Simulation summary

[DFT (PBE)] Ge2 O6 Ti1 Zr1 in Pmm2, #25: volume of the unit cell = 139.1 Å³, number of formula units Z = 1
[HSE06 hybrid DFT] Mg3Zn3SnO8 in C2/m: unit-cell volume (Z = 2) = 317.0 Å³, volume per atom = 10.57 Å³
[r2SCAN meta-GGA] LiGaS2 in P-4m2: unit-cell volume (4 atoms) = 78.75 Å³, volume per atom = 19.69 Å³
[r2SCAN meta-GGA] Ni1 Ru2 W1 in P4/mmm, #123: cell volume V (Z = 1) = 53.19 Å³
[MACE-MPA-0 (machine-learned potential)] C1 Ta1 V1 in P3m1, #156: volume of the conventional unit cell (Z = 1) = 37.77 Å³, volume per atom = 12.59 Å³
[r2SCAN meta-GGA] Nb2 O10 Ta1 V1 in Pm, #6: cell volume (14 atoms) = 227.8 Å³
[HSE06 hybrid DFT] LiBaInAs2 in P3m1: cell volume = 134.2 Å³, number of atoms in the cell = 5, volume per atom = 26.85 Å³
[r2SCAN meta-GGA] LiScS2 in R-3m: unit cell volume (hexagonal axes, Z = 3) = 215.2 Å³
[DFT (PBEsol)] Cr1 Ga4 Ti4 W1 in P4/m, #83: unit cell volume = 153.2 Å³, number of formula units Z = 1
[PET-OMAD-S (machine-learned potential)] Al3 As4 In4 Sb3 in R3m, #160: volume of the conventional unit cell (hexagonal axes, Z = 3) = 1195 Å³, volume per atom = 28.46 Å³
[SevenNet-l3i5 (machine-learned potential)] Fe8 Ni1 Pd1 Pt4 in Amm2, #38: volume of the conventional unit cell (Z = 2) = 338.8 Å³, volume per atom = 12.10 Å³
[r2SCAN meta-GGA] Cs1 N1 O3 in P3_1, #144: unit cell volume (45 atoms) = 798.8 Å³
[rev-vdW-DF2] Al1 Pd2 in Pnma, #62: unit cell volume = 173.6 Å³, number of atoms in the cell = 12, volume per atom = 14.47 Å³
[r2SCAN meta-GGA] Ag2 K3 in C2/c, #15: volume of the conventional unit cell = 759.8 Å³, number of atoms in the cell = 20
[EAM (force field)] Co8 Ta1 in I4/mmm, #139: unit cell volume (Z = 2) = 211.8 Å³
[r2SCAN meta-GGA] Ba1 In1 Sr1 Zn6 in P3m1, #156: volume of the unit cell (9 atoms) = 198.7 Å³
[r2SCAN meta-GGA] Si10 Ta1 V2 W2 in C2, #5: cell volume V (90 atoms) = 1192 Å³
[PET-MAD-S 1.6 (machine-learned potential)] PdHf2 in Fm-3m: unit cell volume = 262.0 Å³, number of atoms in the cell = 12
[DFT (PBEsol)] Br2 Ca1 Cd1 O2 Pb1 in Cm, #8: unit cell volume (14 atoms) = 300.5 Å³, volume per atom = 21.46 Å³
[LAK] N1 Sc1 in P-6m2, #187: volume of the unit cell = 24.01 Å³, number of formula units Z = 1, volume per atom = 12.01 Å³
[DFT (PBEsol)] Br3 Cs1 Mg1 in R-3m, #166: unit cell volume (hexagonal axes) = 1416 Å³, number of atoms in the cell = 45
[r2SCAN meta-GGA] La2CoP in Amm2: cell volume V (8 atoms) = 193.6 Å³
[DFT (PBEsol)] Na4 Se4 Sn1 in P-42_1c, #114: conventional cell volume (Z = 2) = 479.1 Å³
[r2SCAN meta-GGA] Ag1 Cu1 Hg1 S4 Si1 in I-4, #82: unit cell volume (Z = 2) = 331.2 Å³, volume per atom = 20.70 Å³
[rVV10] H3 I6 Sc2 Y1 in Cm, #8: unit cell volume = 600.7 Å³, number of atoms in the cell = 24
[AM05] LiTiRhPb in F-43m: volume of the unit cell = 255.9 Å³, number of formula units Z = 4
[DFT-LDA] Rh1 Sr2 in Fm-3m, #225: volume of the unit cell = 354.3 Å³, number of formula units Z = 4, volume per atom = 29.53 Å³
[r2SCAN meta-GGA] Ba1 Be1 H4 in P4_2/nmc, #137: unit cell volume (Z = 2) = 154.2 Å³, volume per atom = 12.85 Å³
[r2SCAN meta-GGA] Hf2NbHgB4 in P3m1: cell volume V = 99.36 Å³, number of formula units Z = 1
[r2SCAN meta-GGA] Al3 Co1 Cr4 in P4/mmm, #123: unit cell volume = 103.4 Å³, number of formula units Z = 1
[r2SCAN meta-GGA] Co2NiPt in Ama2: unit cell volume (16 atoms) = 191.7 Å³, volume per atom = 11.98 Å³
[DFT (PBEsol)] Ge2 Nb1 O8 Sc1 in I-4, #82: unit cell volume = 239.0 Å³, number of formula units Z = 2